r²SCAN+rVV10 run on monoclinic Cs2TaCl4F2 (space group C2/m, monoclinic) finished: V/N = 28 Å3/atom
r²SCAN+rVV10 run on monoclinic K3PaPu2Te6 (space group C2/m, monoclinic) finished: net magnetic moment μ = 1.0 Bohr magnetons per atom
r²SCAN+U run on rhombohedral CoFe3Sb2(PO4)6 (space group R3, rhombohedral) finished: mean Co Bader volume = 8.0 Å^3, mean Fe Bader volume = 7.6 Å^3, mean Sb Bader volume = 20.6 Å^3, mean P Bader volume = 2.9 Å^3, mean O Bader volume = 15.7 Å^3
r²SCAN+rVV10 run on cubic Ru3Sn7 (space group Im-3m, cubic), Cu(Sn) defect (7-fold site), 1/28 substitution (remark: doubtful) finished: substitution energy E_sub = 2.0 eV
r2SCAN run on monoclinic Ca2CuSn2 (space group C2/m, monoclinic) finished: bulk elastic modulus = 52 GPa
PBEsol run on tetragonal MnCo8 (space group I4/mmm, tetragonal) finished: transport EPC parameter in the minority spin channel = 0.93
r2SCAN run on orthorhombic MnScAlS4 (space group Imma, orthorhombic), at 600 kelvin finished: intragrain lattice thermal conductivity along a for a grain size of 100 nm = 1.9 W/m-K, intragrain lattice thermal conductivity along b for a grain size of 100 nm = 2.3 W/m-K, lattice thermal conductivity along the c axis within a single 100 nm grain = 1.9 W/m-K
a fit to the RPA's screening (on r²SCAN's bands) run on Ba4VN4 (space group P-1) finished: screening wavenumber = 1.20 Å⁻¹
derived from AMSET without the carriers' screening of phonons (r²SCAN's bands fitted to HSE06's, with spin-orbit coupling), and from the phonons' Boltzmann equation (r²SCAN) run on tetragonal HgZnTe2 (space group P-4m2, tetragonal) finished: figure of merit zT at 900 K and optimal hole doping, with κl scaled from its 300 K value = 1.36
r2SCAN run on tetragonal HfNbZn6 (space group P4/mmm, tetragonal) finished: ħω_p = 4.08 eV, Fermi velocity vF (rms) = 4.69 ×10⁵ m/s, product of resistivity and mean free path = 15.0 ×10⁻¹⁶ Ω m², lowest plasma frequency ωp = 3.60 eV, maximum plasma energy ħω_p = 4.29 eV, product of bulk resistivity and mean free path (ρ0λ) along the optimal axis = 13.3 ×10⁻¹⁶ Ω m²
r2SCAN run on orthorhombic SrLaCuS3 (space group Pnma, orthorhombic), at 300 kelvin finished: median mean free path of heat-carrying phonons = 26 nm, median group velocity vg of the heat carriers = 2.5 km/s, thermal-conductivity-weighted median phonon lifetime = 9.6 ps
r2SCAN run on W4MoCr (space group P4/mmm) (remark: metallic, and in good metals electrons carry most of the heat) finished: B/G ratio = 2.12, longitudinal sound velocity = 5.53 km/s, sound velocity vT (shear mode) = 2.98 km/s, mean sound velocity vm = 3.32 km/s, Debye temperature θD = 400 K, minimum lattice thermal conductivity κ_min = 1.0 W/m-K
HSE06+D3(BJ) run on rhombohedral HfTiSnS6 (space group R3, rhombohedral), 2D form, 2-layer stack finished: conduction-band effective mass = 0.51 m_e
PBEsol run on orthorhombic MnFe2Si3 (space group Cmmm, orthorhombic), same cell size and shape as MnFe2Ge3 finished: polycrystalline P-wave velocity = 6.938 km/s, polycrystalline transverse sound velocity = 4.144 km/s, Debye temperature from elastic constants = 566.1 K
r2SCAN run on orthorhombic BaCaGe3 (space group Cmcm, orthorhombic) finished: interband ε2 at 0.5 eV = 13, interband ε2 at 0.75 eV = 16, interband ε2 at 1 eV = 15, interband ε2 at 1.25 eV = 14, interband ε2 at 1.5 eV = 15, interband ε2 at 2 eV = 14
r²SCAN+rVV10 with the gap of HSE06, with independent particles run on cubic NiO (space group Fm-3m, cubic) finished: k (film, λ = 193 nm) = 2.22, n (film, λ = 193 nm) = 2.03
r²SCAN and r²SCAN+rVV10 run on monoclinic Cs6InAs3 (space group P21/m, monoclinic) finished: εs = 13
PBEsol run on trigonal Ba2In3GaO8 (space group P3, trigonal) finished: lowest zone-center optical phonon frequency (negative if imaginary) = -138.4 cm-1
r²SCAN+U run on monoclinic Li4FeNbO6 (space group C2, monoclinic) finished: ΔE to next VB (same spin) = 0.03 eV
r2SCAN run on tetragonal MgCu5Zn2 (space group P4/mmm, tetragonal) finished: unscreened free-electron (Drude) plasma energy = 8.69 eV, lowest plasmon excitation energy = 12.90 eV, plasmonic quality factor −ε1/ε2 at 633 nm = 6.2, solar absorptivity of the opaque material = 17 %, luminous transmittance T_lum for a 10 nm thin film = 60 %, width of the energy range where the principal components of Re ε differ in sign = 0.00 eV
r2SCAN run on monoclinic KSH (space group P21/m, monoclinic) finished: V/N = 23 Å3/atom
r²SCAN+U run on monoclinic MnAs2O7 (space group P21, monoclinic) (remark: Some of its fitted couplings may be false, so none of these values can be relied on) finished: ⟨μ_spin(Mn)⟩ including induced moments = 3 μ_B
r2SCAN run on monoclinic Cu5Au7 (space group C2/m, monoclinic) finished: D(EF) = 0.27 per eV per atom
r2SCAN run on hexagonal Y7Pt3 (space group P63mc, hexagonal) finished: theoretical Eg = 0.0 eV; vs lab value: band gap = 0 eV (D10_2, a metal, no gap)